Calculated properties

1. alpha-quartz SiO2 (P3221), Mg on Si's site next to interstitial H: PBE0 (remark: the host may rearrange around Mg_Si–H_i(+1); the host may rearrange around Mg_Si(0)) binding energy (positive if they attract) (Mg_Si(0) + H_i(+1) → Mg_Si–H_i(+1)) 1.84 eV